MoPd4 in I4/m by r2SCAN -> volume of the conventional unit cell (Z = 2) 148.1 Å³
NaTl2ScF6 in Fm-3m by r2SCAN0 -> unit cell volume 627.6 Å³, number of atoms in the cell 40
Cd3Mg2S4Se in Imm2 by r2SCAN -> volume of the conventional unit cell 397.8 Å³, number of formula units Z 2
ordered Sc4Sn0.5Si1.5N in Amm2 by PBEsol -> volume of the unit cell 508.2 Å³, number of atoms in the cell 28
bcc Ag by vdW-DF-cx -> unit-cell volume 34.25 Å³, number of atoms in the cell 2
BaCuO2 in Cmcm by r2SCAN+U -> cell volume 259.4 Å³, number of atoms in the cell 16
InTaO4 in C2 by PBEsol -> unit cell volume (Z = 8) 581.5 Å³
cubic ZnSe by PBEsol -> volume of the unit cell 178.8 Å³, number of atoms in the cell 8, volume per atom 22.35 Å³
AgGaSSe in I212121 by PBEsol -> unit cell volume (Z = 4) 360.2 Å³
Re5B6 in P63/mmc by r2SCAN -> volume of the conventional unit cell 223.5 Å³, number of atoms in the cell 22
Zr2InN in R-3m by r2SCAN -> unit cell volume (hexagonal axes, 12 atoms) 209.7 Å³, volume per atom 17.48 Å³
L12 YPd3 by MACE-MPA-0 (a learned potential that was trained on PBE), at its own relaxed structure and not DFT's -> unit cell volume (4 atoms) 72.40 Å³, volume per atom 18.10 Å³
ordered Ta0.5Nb0.5Mo in Pm by r2SCAN -> cell volume (4 atoms) 66.71 Å³
MnI2·2H2O in Cm by r2SCAN+rVV10 -> cell volume V (Z = 2) 324.2 Å³
Ca2LaTaO6 in C2/m by PBEsol -> conventional cell volume 281.4 Å³, number of formula units Z 2
vacancy-ordered double perovskite Cs2SnBr6 by PBEsol -> volume of the unit cell (36 atoms) 1262 Å³
Yb4Zr3O12 in P1 by r2SCAN -> unit cell volume (19 atoms) 241.5 Å³
V2CdBr6 in C2/m by r2SCAN+D3(BJ) -> unit cell volume (Z = 2) 482.3 Å³
Ba10N5ClBr4 in R-3m by PET-OMAD-S (machine-learned potential) -> cell volume V (hexagonal axes) 1690 Å³, number of formula units Z 3, volume per atom 28.16 Å³
PtCdPb in F-43m by RPBE -> volume of the conventional unit cell (12 atoms) 303.0 Å³
C8H22I6N2Pb in P21/c by r2SCAN+rVV10 -> cell volume V 1127 Å³, number of formula units Z 2, volume per atom 14.45 Å³
In3GaP2Bi2 in Amm2 by MACE-MPA-0 (machine-learned potential) -> cell volume 499.6 Å³, number of formula units Z 2
Cs3Sn3SiCl13 in P-3 by HSEsol -> unit-cell volume (Z = 2) 1784 Å³
OsO3 in Fd-3m by r2SCAN -> unit-cell volume (64 atoms) 1023 Å³